Simulation summary

Compound  Symmetry  Functional  Result
Nb4VS8 (niobium vanadium sulfide)  P63/mmc, no. 194  r²SCAN  mean Bader charge (Nb) 1.58 e; mean Bader charge (V) 1.46 e; mean Bader charge (S) -0.97 e
Y2PdCu3Ge4  P-4m2  r²SCAN  mean Bader charge (Y) 1.74 e; mean Bader charge (Pd) -0.75 e; mean Bader charge (Cu) -0.33 e; mean Bader charge (Ge) -0.44 e